According to r2SCAN+U, BaMoAsO6 (P312) has an electron mass (in the ab plane) of 5.2 m_e and an electron mass (along c) of 35 m_e. At the r2SCAN meta-GGA level, PbPdIO6 (C2) shows an electron mass (at 13° from the normal to the bc plane) of 1.3 m_e, an electron mass (along b) of 2.2 m_e and an electron mass (at 13° from c) of 7.3 m_e. According to r2SCAN+rVV10, Rb3NpSe4 (P2/c) has an electron mass (at 2° from c) of 1.8 m_e, an electron mass (along b) of 24 m_e and an electron mass (at 2° from the normal to the bc plane) of 35 m_e. According to r2SCAN+rVV10, SrBi2Te4 (Cmcm) has an electron mass (along a) of 0.11 m_e, an electron mass (along b) of 0.25 m_e and an electron mass (along c) of 0.45 m_e. According to r2SCAN meta-GGA, BaSb2B4O12 (C2/c) has an electron mass (along b) of 0.61 m_e, an electron mass (at 15° from c) of 0.63 m_e and an electron mass (at 15° from the normal to the bc plane) of 1.0 m_e. According to r2SCAN meta-GGA, K5TlF6 (C2/m) has an electron mass (at 6° from the normal to the ab plane) of 0.88 m_e, an electron mass (at 6° from a) of 1.2 m_e and an electron mass (along b) of 1.2 m_e. At the r2SCAN+rVV10 level, TlHBr2 (I4/mcm) shows an electron mass (in the ab plane) of 0.35 m_e and an electron mass (along c) of 0.25 m_e. At the r2SCAN+rVV10 level, C12H20N6O2 (P-1) shows an electron mass (at 11° from b) of 1.2 m_e, an electron mass (at 14° from c) of 4.6 m_e and an electron mass (at 8° from the normal to the bc plane) of 11 m_e.